Simulation summary

At the r2SCAN0 level, MgTe₂O₅ (Pbcn, no. 60) shows a calculated Eg of 4.35 eV. At the HSE06 level, Mg2ZnTeO6 (R3) shows a calculated Eg of 4.17 eV. At the MS-B86bl level, h-boron nitride (+1.5% shear strain between [11-20] and [1-100]) shows a calculated Eg of 4.57 eV. In experiments on unstrained BN (hexagonal, P63/mmc), the band gap is 6.0 eV (direct). At the r2SCAN+rVV10 level, SbKrF₇ (P2₁/c, no. 14) shows a calculated Eg of 3.25 eV. At the HSE06 level, TlMnHfS3 (Cmcm) shows a calculated Eg of 0.00 eV. According to HSE06+D3(BJ), V₃TeSe₅ (Cm, no. 8) (on the lattice of Ta3TeSe5) has a calculated Eg of 0.00 eV. At the HSE06 level, Li2Mn3GaO8 (C2/m) shows a calculated Eg of 2.29 eV. At the HSE06 level, Ba₄TiAs₄ (P4̄3n, no. 218) shows a calculated Eg of 1.62 eV. At the evGW@r2SCAN level, K₃InBr₄ (I4/mmm, no. 139) (+3.6% biaxial strain in the (001) plane) shows a calculated Eg of 5.11 eV. According to r2SCAN, Be2B24C (C222) has a calculated Eg of 2.71 eV. According to r2SCAN+rVV10, C₅H₆NO₃P (Pna2₁, no. 33) has a calculated Eg of 3.52 eV. According to PBEsol, the (010) face of La₂AlSi (Pmc2₁, no. 26) (6.1 Å film) has a calculated Eg of 0.00 eV. According to HSE06+D3(BJ), C₁₆H₆S₆ (C2/c, no. 15) (at 0.5 GPa) has a calculated Eg of 2.10 eV. According to HSE06, Y₅CN₄ (R3̄m, no. 166) has a calculated Eg of 0.00 eV. According to HSE06, LaLuMn₂Al₆ (Fm3̄m, no. 225) has a calculated Eg of 0.00 eV. At the HSE06 level, InBNP (P3m1) (at 7.5 GPa) shows a calculated Eg of 0.84 eV.